Compound; Space group; Case; Method; Remark; Result; expt.
V6Zn; R-3, no. 148; -; r2SCAN; -; second-order elastic constant C15 1.0 GPa; -
C3H7N4Cl; C2/c; -; HSE06; -; "calculated smallest valence-to-conduction band separation at the same k-point 5.54 eV; bandgap calculated with spin–orbit coupling (SOC) 5.37 eV"; -
SrCaAs2; P-62m; -; r2SCAN+rVV10; -; "magnitude of the Ca quadrupole coupling constant 0.928 MHz; position of the highest-frequency peak in the calcium NQR spectrum 0.199 MHz"; -
TiB; Pnma; -; r2SCAN; -; formation energy -0.89 eV atom⁻¹; formation enthalpy = -158.8 kJ/mol (literature value)
Mg2V2O7; C2/c, no. 15; -; r2SCAN; -; "nearest-neighbour bond length d(V–O) 1.65 Å; nearest-neighbour bond length d(Mg–O) 1.98 Å"; -
RbRhTeO6; P312, no. 149; -; r2SCAN; -; magnetic moment 0.00 Bohr magnetons per atom; -
UO2Br; Cmcm, no. 63; -; r2SCAN+rVV10; -; magnetic moment 0.00 Bohr magnetons per atom; -
SrNi2Al3; Cmcm, no. 63; -; r2SCAN; -; "Ni 3d orbital occupancy per atom 8.9; occupied Ni 3d band center relative to the Fermi level -2.14 eV; Al 3p orbital occupancy per atom 2.5; occupied Al 3p band center relative to the Fermi level -2.97 eV"; -
CaReN2; P4/mmm, no. 123; -; r2SCAN; -; "absorption cross section per unit volume of a small sphere in water from 400 to 700 nm 20 μm²/μm³; absorption cross section per unit volume of a small sphere in water from 700 to 1350 nm 8.1 μm²/μm³"; -
SrGa3Al4; P4/mmm, no. 123; -; r2SCAN; -; "Ga–Ga nearest-neighbor distance 2.53 Å; nearest-neighbour bond length d(Ga–Al) 2.62 Å; nearest-neighbour bond length d(Sr–Ga) 3.42 Å"; -
RbInP; C2/m; -; PBEsol; -; lowest optical phonon frequency at Γ (imaginary shown as negative) 60.34 cm-1; -
Sr3AlO4F; I4/mcm, no. 140; hole-type charge carriers; HSE06 with spin–orbit coupling; -; "thermopower at 900 K for a doping level of 1e+18 cm⁻³ 794 μV/K; thermopower at 900 K for a doping level of 1e+19 cm⁻³ 596 μV/K; thermopower at 900 K for a doping level of 1e+20 cm⁻³ 398 μV/K; thermopower at 900 K for a doping level of 1e+21 cm⁻³ 200 μV/K"; -
Ba2Au3ZnGa4; P-4m2, no. 115; -; r2SCAN; -; formation energy -0.57 eV atom⁻¹; -
ordered Zr0.75Ti0.25Se2; R-3m, no. 166; -; r2SCAN+rVV10; -; "dE_g/dP -103 meV/GPa; calculated volumetric deformation potential of the energy gap 2.82 eV; calculated volume deformation potential of the minimum direct band gap 2.82 eV; K 27.4 GPa"; -
Eu(BF4)2; C2/m, no. 12; -; r2SCAN shifted to the HSE06 gap; -; "long-wavelength index of refraction 1.43; ε_inf 2.04; refractive index at a wavelength of 589 nm 1.44; birefringence Δn at long wavelengths 0.006; Δn at 589 nm 0.005; constringence 78"; -
ordered Cd0.6Hg0.4Se; R3m, no. 160; -1% equibiaxial strain in (10-10); PBEsol; -; lowest optical phonon frequency at Γ (imaginary shown as negative) 17.35 cm-1; -
Au3InGa2; P21/m, no. 11; -; r2SCAN; -; "intraband plasma frequency 6.33 eV; RMS Fermi velocity 9.87 ×10⁵ m/s; resistivity–mean free path product (ρλ) 12.6 ×10⁻¹⁶ Ω m²; minimum plasma frequency 5.44 eV; highest plasma frequency ω_p in any direction 7.38 eV; ρ × λ (best axis) 10.0 ×10⁻¹⁶ Ω m²"; -
Pd9InSb2; P-3m1, no. 164; -; PBEsol; -; bulk modulus 176 GPa; -
zinc-blende ZnSe; F-43m; In on Zn's site next to a vacancy of Se; HSE06; -; "total magnetisation (charge state +3) 0 μB; total magnetisation (charge state +1) 0 μB; total magnetisation (charge state -1) 0 μB"; -
NbNiSi; Pnma; -; r2SCAN; -; "magnitude of the Ni quadrupole coupling constant 7.46 MHz; position of the highest-frequency peak in the nickel NQR spectrum 3.73 MHz; EFG V_zz (Si) 1.82 ×10²¹ V/m²; Si-site field-gradient asymmetry parameter 0.04"; -
DyNbO4; I41/a, no. 88; O_i center, optimal growth conditions for forming the defect; r2SCAN with HSE06 band edges; -; ΔH_f (E_F = E_VBM + E_g/2) 2.25 eV; -
Zr6CBi; R-3, no. 148; -; r2SCAN; -; "CIE L* 77; a* (CIELAB colour) -1; color parameter b* 1; chroma (C*_ab) 2"; -
Ag2Cu5Al; I4/mmm; -; MACE-MPA-0 (machine-learned potential); without LO-TO splitting; maximum zone-center phonon frequency (no LO-TO splitting) 260 cm-1; -
X2-Er2SiO5; C2/c; -; r2SCAN; -; static dielectric constant κ 10.7; -